Simulation summary

When BaSr7Mo8O24 [P2] is calculated with r2SCAN+U, the unit cell volume is 518.0 Å³ and the number of formula units Z is 1. We ran r2SCAN on TiTaNbIr [F-43m] and found that its volume of the unit cell (Z = 4) is 258.3 Å³.